Crystal  Symmetry  Case  Theory  Remark  Result
Zr₅Ga₃  P6₃/mcm  neutral Ga vacancy, Ga-rich  r2SCAN  -  E_f (unrelaxed) 3.34 eV; change in total magnetization -1.8 μB
MgNbNi₆  P4/mmm  -  r2SCAN  -  principal EFG component Vzz at the Mg site 0.11 ×10²¹ V/m²; (Vxx − Vyy)/Vzz at the Mg site 0.00; Mg quadrupolar coupling constant CQ (absolute value) 0.527 MHz; highest pure quadrupole resonance frequency of magnesium 0.158 MHz; principal EFG component Vzz at the Nb site 0.67 ×10²¹ V/m²; (Vxx − Vyy)/Vzz at the Nb site 0.00
D022 niobium trialuminide  -  +2.25% shear strain between [100] and [001]  HSE06  -  density of states within about 0.2 eV of the Fermi energy 0.117 states/eV per atom; strain energy Es 2.859 meV atom⁻¹; shearing stress 2.591 GPa
CaPtF₆ (calcium hexafluoroplatinate(IV))  R3̄  conduction-band electrons  HSE06 + SOC  The electrons are so heavy that they may hop rather than move in bands, which the calculation assumes  Seebeck coefficient at room temperature and a carrier concentration of 1e+18 cm⁻³ -803 μV/K; Seebeck coefficient at room temperature and a carrier concentration of 1e+19 cm⁻³ -604 μV/K; Seebeck coefficient at room temperature and a carrier concentration of 1e+20 cm⁻³ -407 μV/K; Seebeck coefficient at room temperature and a carrier concentration of 1e+21 cm⁻³ -214 μV/K
C₃H₄LiN₇O  P1̄  p-type carriers  HSE06 + SOC  -  Seebeck coefficient at 600 K and a carrier concentration of 1e+18 cm⁻³ 765 μV/K; Seebeck coefficient at 600 K and a carrier concentration of 1e+19 cm⁻³ 566 μV/K; Seebeck coefficient at 600 K and a carrier concentration of 1e+20 cm⁻³ 367 μV/K; Seebeck coefficient at 600 K and a carrier concentration of 1e+21 cm⁻³ 161 μV/K
NbVP  Pnma  -  r2SCAN  -  superconducting gap Δ 0.50 meV; superconducting gap spread 32 %; λL 59 nm; coherence length in the superconducting state 110 nm; electronic specific heat coefficient γ including electron-phonon enhancement 6.5 mJ/(K² mol of formula units); spin-summed density of states at the Fermi energy 0.59 per eV per atom
Nb₁₂RhAu₃  Pmmm  -  r2SCAN  -  unscreened intraband plasma energy 2.68 eV; minimum Drude plasma frequency over polarization directions 2.58 eV; lowest plasmon energy 15.40 eV; plasmonic FOM (−Re ε/Im ε) at 633 nm 0.21; fraction of incident sunlight absorbed by an opaque specimen 32 %; visible light transmission (VLT) through a 10 nm film 12 %
SiS₂F₁₂  R3̄  -  r2SCAN+rVV10  -  mass density 2.59 g/cm3; formation energy with respect to competing phases 14 meV atom⁻¹; atomisation energy per atom 3.74 eV per atom
BaPt₃GeP  Cmcm  -  r2SCAN  -  ρλ product along the least favorable axis 36.9 ×10⁻¹⁶ Ω m²
Y6BiSe3  P21/m  -  r2SCAN  -  mass density 5.87 g/cm3; formation energy with respect to competing phases 60 meV atom⁻¹; atomisation energy per atom 4.84 eV per atom; total DOS at the Fermi energy 0.46 per eV per atom
BaReH9  P63/mmc  electrons  HSE06 + SOC  -  Seebeck coefficient at room temperature and a carrier concentration of 1e+18 cm⁻³ -540 μV/K; Seebeck coefficient at room temperature and a carrier concentration of 1e+19 cm⁻³ -343 μV/K; Seebeck coefficient at room temperature and a carrier concentration of 1e+20 cm⁻³ -158 μV/K
Co₂Hf₂NbN₅  P3̄m1  -  r2SCAN  -  ΔHf -1.00 eV per atom